Formula; Space group; System; Functional; Remark; Result; measured
YHSe; No. 187; -; DFT-r2SCAN; signs depend on the cell's orientation; second harmonic generation (SHG) coefficient d22 -10.5 pm/V; -
LaMgSnBi; No. 47; -; r2SCAN+rVV10; -; "Re(ε) at 633 nm -6.0; ε2 at 633 nm 9.7"; -
CrO(SeO4); No. 2; (100)-oriented surface, outermost layer a half layer of O, subsurface Se, O, a half layer of O and O; DFT-r2SCAN; -; surface energy γ 0.39 J/m2; -
CuAu-ordered copper indium ditelluride; No. 115; -; r2SCAN+rVV10; -; "rms displacement of Cu along c at 298 K 0.143 Å; rms displacement of Cu perpendicular to c at 298 K 0.135 Å; rms displacement of In along c at 298 K 0.117 Å; rms displacement of In perpendicular to c at 298 K 0.120 Å; rms displacement of Te along c at 298 K 0.108 Å; rms displacement of Te perpendicular to c at 298 K 0.113 Å"; -
CsAg2F7; No. 15; -; DFT-r2SCAN; -; electron effective mass 7.60 m0; -
Y3Sc2Ga3O12; Ia-3d; -; DFT-r2SCAN; -; "G 82 GPa; Young modulus 210 GPa"; Y3Sc2Ga3O12 (garnet, Ia-3d): Young's modulus = 218 GPa (single crystal, Nd,Cr-doped laser crystal)
Ni8RhTe8; No. 225; -; DFT-r2SCAN; -; "Re(ε) at 633 nm -4.6; ε2 at 633 nm 19"; -
V12FeSi3; No. 47; -; DFT-r2SCAN; -; "saturation magnetisation μ_0M_s 0.024 T; electron spin polarisation at εF -11 %"; -
Y3TiSn2N2; P3m1; -; PET-OMat-S (machine-learned potential); -; "Hill-averaged shear modulus GH 59.22 GPa; polycrystalline Young's modulus (Hill) 147.5 GPa; single-crystal elastic constant C11 168.1 GPa; single-crystal elastic constant C12 57.49 GPa; single-crystal elastic constant C13 57.96 GPa; single-crystal elastic constant C33 186.5 GPa"; -
SrLa3Au4; P4/mmm; -; DFT-HSE06; -; mean density of states in a window of roughly ±0.4 eV centred on EF 0.622 states/eV per atom; -
BaIn2; Imma; -; r2SCAN + spin-orbit coupling; The undoped crystal's own electrons and holes change the coefficient by 10 μV/K or more up to 10²¹ per cm³ at 300 K, up to 10²¹ at 600 K and up to 10²¹ at 900 K, and the second set's often at heavier doping and lower temperature too. Those values hang on the overlap, and on giving electrons and holes the same relaxation time. r2SCAN can close a real gap. HSE06 gives these bands no gap; "relaxation-time-normalized electrical conductivity of the undoped crystal at 300 K 92 ×10¹⁸ per Ω m s; relaxation-time-normalized electrical conductivity of the undoped crystal at 600 K 93 ×10¹⁸ per Ω m s; relaxation-time-normalized electrical conductivity of the undoped crystal at 900 K 95 ×10¹⁸ per Ω m s"; -
La2CoGaSb; No. 123; -; r2SCAN+rVV10; -; "unscreened plasma frequency 3.76 eV; root mean square (RMS) electron velocity on the Fermi surface 5.87 ×10⁵ m/s; product of resistivity and mean free path 20.9 ×10⁻¹⁶ Ω m²; min. plasma freq. 3.56 eV; maximum plasma energy ħω_p 3.85 eV; ρλ along the most favorable axis 19.9 ×10⁻¹⁶ Ω m²"; -
Cs3Rb3ZnF8; No. 166; -; DFT-HSE06; -; computed band-gap energy 5.89 eV; -
Ba2CrO4; No. 14; -; r2SCAN+U; -; "electron m* (∥ b) 1.3 m0; electron effective mass me* at 29° from the (001) normal 1.4 m0; electron effective mass at 29° from the a axis 2.0 m0"; -
TiTa5C3; No. 12; -; DFT-r2SCAN; -; "Re(ε) at 633 nm 5.6; ε2 at 633 nm 19"; -
SrCaMo2O8; No. 119; -; DFT-r2SCAN; signs depend on the cell's orientation; "electronic EO coefficient r13^el 0.11 pm/V; electronic EO coefficient r51^el 0.10 pm/V"; -